| Formula | Space group | Method | Result |
|---|---|---|---|
| O3TaZn | Pm-3m | SevenNet-0 (machine-learned potential) | unit cell volume (Z = 1) 63.91 Å³; volume per atom 12.78 Å³ |
| LiMn3Co4O12 | Im-3 | PBE+U | unit cell volume (40 atoms) 384.0 Å³ |